{"compound": "Mg4PoSe3", "space_group": "P-6m2", "method": "r²SCAN+rVV10", "conventional cell volume (8 atoms) [Å³]": 178.6}
{"compound": "Bi₂LaO₄I", "space_group": "No. 123", "method": "HSE06", "unit cell volume [Å³]": 156.1, "number of atoms in the cell": 8, "volume per atom [Å³]": 19.51}
{"compound": "FePSe", "space_group": "Pmn21", "method": "HISS", "remark": "doubtful: it relaxed to a cell whose proportions differ from the given one's by over 8%", "unit cell volume [Å³]": 92.14, "number of formula units Z": 2}
{"compound": "Pd4Pt2Au", "space_group": "C2/m", "method": "r2SCAN", "volume of the unit cell [Å³]": 215.0, "number of atoms in the cell": 14}
{"compound": "AuAgPd", "space_group": "No. 65", "method": "r2SCAN", "unit cell volume [Å³]": 198.0, "number of atoms in the cell": 12, "volume per atom [Å³]": 16.50}
{"compound": "NiFeB₂", "space_group": "No. 38", "method": "PBEsol", "volume of the unit cell [Å³]": 62.08, "number of atoms in the cell": 8}
{"compound": "Co₃MnTe₂Se₂", "space_group": "No. 35", "method": "SevenNet-l3i5 (machine-learned potential)", "cell volume [Å³]": 310.4, "number of formula units Z": 2}
{"compound": "ordered In₀.₅Al₀.₅P", "space_group": "No. 156", "method": "PBEsol", "unit cell volume [Å³]": 91.23, "number of atoms in the cell": 4}
{"compound": "HfZr2MoB8", "space_group": "Pmmm", "method": "PET-OMat-S (machine-learned potential)", "unit-cell volume [Å³]": 117.4, "number of atoms in the cell": 12}
{"compound": "Al₂GaIn₃As₂Sb₄", "space_group": "No. 1", "method": "PBEsol", "volume of the unit cell [Å³]": 354.0, "number of atoms in the cell": 12}
{"compound": "Sc₆PtCl₁₀", "space_group": "No. 2", "method": "r²SCAN+rVV10", "unit cell volume [Å³]": 397.3, "number of atoms in the cell": 17, "volume per atom [Å³]": 23.37}
{"compound": "La₃SrSbSe₄", "space_group": "No. 12", "method": "r2SCAN", "unit cell volume (Z = 4) [Å³]": 1151}
{"compound": "SiC₃O₈", "space_group": "No. 5", "method": "PBEsol", "unit-cell volume [Å³]": 208.0, "number of formula units Z": 2}
{"compound": "Ca6Ag4Zn3", "space_group": "Cmmm", "method": "r2SCAN", "volume of the unit cell [Å³]": 707.7, "number of atoms in the cell": 26, "volume per atom [Å³]": 27.22}
{"compound": "Bi₄Pt₄Ti₃", "space_group": "No. 121", "method": "HSE06", "conventional cell volume (Z = 2) [Å³]": 494.8}
{"compound": "CdSn3S2Se2", "space_group": "R-3m", "method": "LDA", "unit cell volume (hexagonal axes) [Å³]": 557.4, "number of formula units Z": 3, "volume per atom [Å³]": 23.23}
{"compound": "InYAgNaI₆", "space_group": "No. 146", "method": "r2SCAN", "cell volume V (hexagonal axes, Z = 3) [Å³]": 1198}
{"compound": "wurtzstannite ZnCu₂SiSe₄", "method": "r²SCAN+rVV10", "unit cell volume [Å³]": 333.8, "number of formula units Z": 2, "volume per atom [Å³]": 20.86}
{"compound": "GaPdO₂", "space_group": "No. 166", "method": "mBEEF", "volume of the conventional unit cell (hexagonal axes, Z = 3) [Å³]": 137.0}
{"compound": "Co₆TiAgC₂", "space_group": "No. 123", "method": "MACE-MPA-0 (machine-learned potential)", "unit cell volume (10 atoms) [Å³]": 106.8, "volume per atom [Å³]": 10.68}
{"compound": "beta-FeSe", "space_group": "No. 129", "method": "BLYP", "remark": "it relaxed far from the starting structure", "unit cell volume [Å³]": 182.4, "number of formula units Z": 2}
{"compound": "Ru₂NdCP", "space_group": "No. 63", "method": "PET-OMat-S (machine-learned potential)", "unit cell volume (Z = 4) [Å³]": 306.6}
{"compound": "GaAl2As3", "space_group": "P3m1", "method": "PBE", "unit-cell volume (Z = 1) [Å³]": 142.3, "volume per atom [Å³]": 23.72}
{"compound": "TiFe₃O₆", "space_group": "No. 1", "method": "r²SCAN+U", "conventional cell volume [Å³]": 207.8, "number of atoms in the cell": 20, "volume per atom [Å³]": 10.39}
{"compound": "Ca₂NCl", "space_group": "No. 166", "method": "PET-OMat-S (machine-learned potential)", "unit cell volume (hexagonal axes, Z = 3) [Å³]": 232.4}
{"compound": "Zn₂SrP₂", "space_group": "No. 164", "method": "r²SCAN+rVV10", "unit cell volume [Å³]": 101.2, "number of formula units Z": 1}
{"compound": "AuSrSi₂P₃", "space_group": "No. 11", "method": "r2SCAN", "unit cell volume [Å³]": 313.6, "number of formula units Z": 2}
{"compound": "KC", "space_group": "Immm", "method": "PBEsol", "cell volume V [Å³]": 201.4, "number of atoms in the cell": 8}
{"compound": "AlPdZr", "space_group": "No. 194", "method": "EAM (force field)", "cell volume (Z = 2) [Å³]": 114.0, "volume per atom [Å³]": 18.99}
{"compound": "Rb₃SbTe₄", "space_group": "No. 62", "method": "r²SCAN+rVV10", "cell volume (32 atoms) [Å³]": 1383}
{"compound": "CdPb₆Se₇", "space_group": "No. 139", "method": "PBEsol", "volume of the conventional unit cell (Z = 2) [Å³]": 774.0}
{"compound": "Ga₂SiSe", "space_group": "No. 122", "method": "HSE06", "unit cell volume (Z = 4) [Å³]": 373.9}